Simulation summary

- Pd2SeS in P42, #77: r2SCAN unit cell volume 299.9 Å³, number of formula units Z 4
- C4H6Cl10Si4 in P-1: r2SCAN+D3(BJ) (remark: doubtful: the cell isn't fully relaxed) cell volume V 447.6 Å³, number of formula units Z 1
- TiPtZn2 in F-43m: r2SCAN unit-cell volume (Z = 4) 232.6 Å³, volume per atom 14.54 Å³
- FeTbO3 in Pnma, #62: HSE06+D3 conventional cell volume (Z = 4) 221.2 Å³, volume per atom 11.06 Å³
- WZrN2 in P-3m1, #164: PBE unit cell volume 44.62 Å³, number of formula units Z 1
- Pb3AlPd2 in Fmm2, #42: PET-OMAD-S (machine-learned potential) unit-cell volume 512.1 Å³, number of formula units Z 4
- TiScC in R-3m, #166: r2SCAN unit cell volume (hexagonal axes) 1104 Å³, number of formula units Z 24
- SnGeSi14 in P-42m, #111: PET-OMAD-S (machine-learned potential) conventional cell volume 334.8 Å³, number of formula units Z 1, volume per atom 20.92 Å³